Compound & Symmetry & Theory & Remark & Result \\
\hline
AgNbO3 (silver niobate) & R-3 & r2SCAN meta-GGA & - & unit cell volume (hexagonal axes, Z = 6) 405.0 Å³ \\
Mn2NiAl2B2 & Cmmm & SevenNet-0 (machine-learned potential) & doubtful: it relaxed to a cell whose proportions differ from the given one's by over 8% & cell volume (14 atoms) 139.5 Å³ \\
SnGe3 & P-3m1 & r2SCAN meta-GGA & - & cell volume V 206.5 Å³; number of formula units Z 2 \\
Y2HfZrO7 & Cm & MACE-MPA-0 (machine-learned potential) & - & unit cell volume 613.1 Å³; number of atoms in the cell 44; volume per atom 13.94 Å³ \\
Ni2CoGa & F-43m & DFT (PBEsol) & - & conventional cell volume (16 atoms) 176.5 Å³; volume per atom 11.03 Å³ \\
CaPt2ZnSi & P4/nmm & PET-OMat-S (machine-learned potential) & - & unit cell volume (10 atoms) 182.8 Å³ \\
MgLi2 & Fd-3m & vdW-DF & - & unit cell volume (24 atoms) 482.4 Å³ \\
Pb2Au & I4/mcm & AM05 & - & unit cell volume (12 atoms) 308.1 Å³ \\
PdSn4 & P4/nbm & PET-OMAD-S (machine-learned potential) & - & unit cell volume 234.0 Å³; number of formula units Z 2 \\
CsHF2 (cesium bifluoride) & I4/mcm & PBE+D3 & - & cell volume (Z = 4) 297.1 Å³ \\
ordered Mg0.75Zn0.25F2 & Immm & PET-OMAD-S (machine-learned potential) & - & unit cell volume (24 atoms) 267.7 Å³ \\
ordered Ga0.25Al0.75As0.25Sb0.75 & Amm2 & PBE0 & - & unit cell volume 441.9 Å³; number of atoms in the cell 16; volume per atom 27.62 Å³ \\